r2SCAN+rVV10 run on C₁₆H₂₆Co₂O₄P₂ [P1̄] finished: formation energy from the elements = -0.2 eV per atom
DFT-r2SCAN run on Na₄Sc₃NpSe₈ [R3̄m] finished: separation of the two highest valence bands in the VBM spin channel = 0.00 eV
DFT-r2SCAN run on Sr2Ir4GaGe3 [P-4m2] finished: density of states at the Fermi level = 0.39 per eV per atom
DFT-r2SCAN run on LaMn2Si2 [I4/mmm] finished: mass density = 5.47 g/cm^3, energy relative to competing phases = -81 meV per atom, E_coh per atom = 4.58 eV per atom, D(EF) = 0.58 per eV per atom
DFT-r2SCAN run on beta-Ga₂O₃ [C2/m], point defect Hᵢ (remark: at or just beyond a band edge in HSE06) finished: charge-state transition level (−1/+1) referenced to the VBM = 3.47 eV
r2SCAN+rVV10 run on stannite-type Cu₂HgSiTe₄, (001) slab finished: surface IP = 4.8 eV
AM05 run on TaVS5 [P-1] finished: near-Fermi-level density of states (DOS, window half-width ≈ 0.4 eV) = 0.508 states/eV per atom
mBJ run on ordered AlP₀.₄As₀.₆ [I4̄m2], 1 GPa finished: strong optical absorption onset E_onset at 10 μm⁻¹ = 3.783 eV, optical reflectivity at a wavelength of 589 nm = 24.21 %, index of refraction n for 589 nm light = 2.937, Im(ñ) at 589 nm = 0.000, index of refraction n for 193 nm light = 1.623, Im(ñ) at 193 nm = 2.920
DFT-r2SCAN run on Y₂Ir₃Ge₅ [Cmc2₁] finished: Y-4d N(EF) per eV per Y atom = 0.36, Ir-5d N(EF) per eV per Ir atom = 0.38, Ge-4s N(EF) per eV per Ge atom = 0.039, Ge-4p N(EF) per eV per Ge atom = 0.26
DFT-HSE06 run on CaPaBr₆ [C2/m] finished: calculated smallest direct band-gap energy Eg,dir = 3.23 eV
r2SCAN+U shifted to the HSE06 gap run on Ni₂CrV₃(PO₄)₆ [P1] finished: refractive index (589 nm, 17° from c) = 1.54, index of refraction at 44° to the a-axis for a wavelength of 589 nm = 1.72, refractive index for 589 nm light polarised at an angle of 45° to the b-axis = 1.79
r2SCAN+rVV10 run on C₉H₆AuClN₃PS₃ [P1̄] finished: effective mass of electrons at an angle of 19° to [011̄] = 6.4 mₑ, electron m* at 21° relative to the a axis = 8.1 mₑ, effective mass of electrons at an angle of 8° to [111] = 15 mₑ
DFT-r2SCAN run on CsCl-type TiCo, ε_biax = +3% in the (110) plane finished: net magnetization = 0.4 μB/atom
HSE03 run on Sc₂Te [P4/nmm] (remark: doubtful: it relaxed to a cell whose proportions differ from the given one's by over 8%) finished: near-Fermi-level density of states (DOS, window half-width ≈ 0.2 eV) = 0.606 states/eV per atom, G_Hill = 25.03 GPa, Young's modulus E in the Hill approximation = 58.03 GPa, C11 = 105.8 GPa, C12 = 43.55 GPa, C13 = 15.93 GPa
DFT-PBEsol run on Li2CdSiS4 [I-4] finished: cell volume per atom = 20 Å³ per atom
r2SCAN+rVV10 run on Rb₂SiCl₆ [Fm3̄m] finished: calculated bandgap = 3.5 eV